Simulation summary

[vdW-DF-cx] Zn6Pd3Nb2Zr [Imm2, orthorhombic] (remark: doubtful: it includes the strain energy of another functional's geometry): formation energy = -0.28 eV per atom
[rSCAN] Pd2In3 [P-3m1], +2.4% biaxial strain in the (0001) plane: density of states within about 0.2 eV of the Fermi level = 0.295 states/eV per atom
[DFT (r2SCAN)] Mn3Pt4Al [I4/mmm]: plasma frequency = 3.92 eV, rms Fermi velocity = 6.58 ×10⁵ m/s, resistivity times mean free path = 22.5 ×10⁻¹⁶ Ω m², lowest plasma frequency = 3.68 eV, highest plasma frequency = 4.37 eV, resistivity times mean free path along best axis = 18.3 ×10⁻¹⁶ Ω m²
[DFT (PBEsol)] CeC3O6H3 [R3m, rhombohedral], neutral H self-interstitial, 26-atom simulation cell, with respect to the elemental phases: formation energy = 0.43 eV
[DFT (r2SCAN)] Ta2VMn3 [P4/mmm]: mean interband ε2 from 800 to 2500 nm = 19
[DFT (r2SCAN)] Y3Pd4 [R-3]: bulk modulus = 100 GPa
[DFT (r2SCAN)] CoTaSi (013) surface [Pnma, orthorhombic], without spin polarization: work function = 4.48 eV
[r2SCAN with HSE06 band edges] BaIn2O4 [P21/m], interstitial O: transition level above valence band (+2/+1) = 0.71 eV, transition level below conduction band (+2/+1) = 2.99 eV, transition level above valence band (+1/0) = 0.74 eV, transition level below conduction band (+1/0) = 2.96 eV, transition level above valence band (0/-1) = 2.24 eV, transition level below conduction band (0/-1) = 1.46 eV
[DFT (r2SCAN)] K2Ti2O5 [C2/m], N substituting for O (next to 1 Ti), 1 in 20: substitution energy = 5.50 eV
[hybrid DFT (HSE06)] Sn2GeSi5 [P3m1, trigonal], ε_biax = -1.6% in the (0001) plane: volume = 23.2 Å³ per atom
[r2SCAN with HSE06 band edges] NaGaO2 [Pna21], interstitial H, in the growth that favours it most: formation energy with Fermi level in mid gap = 0.56 eV
[r2SCAN+rVV10] Gd2SbI2 [P-3m1, trigonal]: interband ε2 (3 eV) = 3.1, interband ε2 (5 eV) = 6.8